Calculated properties

Task: estimate the DFT-r2SCAN result for PrPmV2O8 (space group I-4m2).
Answer: distance to the next valence band 0.00 eV

Task: estimate the r2SCAN+rVV10 result for C7H6FNO4 (space group C2/c, #15).
Answer: distance to the next valence band 0.00 eV

Q: What does r2SCAN+rVV10 give for C11H7NO6 (space group P-1, #2)?
A: The distance to the next valence band is 0.24 eV.

Q: What does DFT-r2SCAN give for Na3TaF8 (space group C2/c)?
A: The distance to the next valence band is 0.00 eV.

Q: What does DFT-r2SCAN give for AgScSnS3 (space group Pnma, #62)?
A: The distance to the next valence band is 0.03 eV.

Task: estimate the r2SCAN+rVV10 result for ordered W0.5Mo0.5S2 (space group P-3m1, #164).
Answer: distance to the next valence band 0.12 eV

Task: estimate the DFT-r2SCAN result for BaSc2F8 (space group C2/m, #12).
Answer: distance to the next valence band 0.29 eV

Task: estimate the r2SCAN+rVV10 result for Ag8GeTe6 (space group P1, #1).
Answer: distance to the next valence band 0.04 eV

Task: estimate the DFT-r2SCAN result for MgCd2S3 (space group Imm2).
Answer: distance to the next valence band 0.00 eV

Q: What does r2SCAN+rVV10 give for Rb2LiBiCl6 (space group Fm-3m, #225)?
A: The distance to the next valence band is 0.56 eV.

Task: estimate the DFT-r2SCAN result for Ag2SiS3 (space group Cc, #9).
Answer: distance to the next valence band 0.07 eV

Task: estimate the r2SCAN+rVV10 result for CsOH (space group P2_1/m, #11).
Answer: distance to the next valence band 0.00 eV